r²SCAN+rVV10 run on C22H24La2O16 (P-1) finished: C11 = 42.5 GPa, C12 = 6.9 GPa, C13 = 12.2 GPa, C22 = 28.4 GPa, C23 = 15.7 GPa, C33 = 67.3 GPa
r2SCAN run on Pd7Se4 (P2_12_12) finished: C44 = 56.9 GPa, C55 = 30.0 GPa, C66 = 24.7 GPa
r2SCAN run on Sc5RhPd4 (P4/mmm) finished: C11 = 162 GPa, C12 = 118 GPa, C13 = 99.4 GPa, C33 = 184 GPa, C44 = 46.7 GPa, C66 = 45.1 GPa
r2SCAN run on La3GaC (C2/m) finished: C44 = 20.9 GPa, C55 = 26.3 GPa, C66 = 22.0 GPa, C15 = 4.1 GPa, C25 = -6.9 GPa, C35 = -13.4 GPa
r2SCAN run on ZrCuInGa (Pmmm) finished: C44 = 72.3 GPa, C55 = 65.7 GPa, C66 = 78.6 GPa
r²SCAN+rVV10 run on demicheleite-(Cl) (BiSCl) (Pnma) finished: C44 = 17.1 GPa, C55 = 19.9 GPa, C66 = 8.8 GPa
r2SCAN run on Ti3Mn8In (Cm) finished: C44 = 63.5 GPa, C55 = 68.5 GPa, C66 = 77.8 GPa, C15 = -5.2 GPa, C25 = 0.9 GPa, C35 = 3.7 GPa
r2SCAN run on Sr3LaNb3O12 (R3) finished: C15 = -6.9 GPa